Ga6PdGe2 (space group P-62m) by r2SCAN → states at the Fermi level 0.37 per eV per atom
NbNi2Te2Se (space group P21/m) by r2SCAN+rVV10 → states at the Fermi level 0.42 per eV per atom
TiCuS3 (space group Pnma) by r2SCAN → states at the Fermi level 0.54 per eV per atom
Zr10Si3Sb3 (space group P-62m) by r2SCAN → states at the Fermi level 0.55 per eV per atom
Zn2TaMg (space group P4/mmm) by r2SCAN → states at the Fermi level 0.27 per eV per atom
Zn4Ag2Ca (space group I4/mmm) by r2SCAN → states at the Fermi level 0.30 per eV per atom
GaRu4Hf3 (space group Pmmm) by r2SCAN → states at the Fermi level 0.30 per eV per atom
Zr3InS6 (space group P21/m) by r2SCAN → states at the Fermi level 0.40 per eV per atom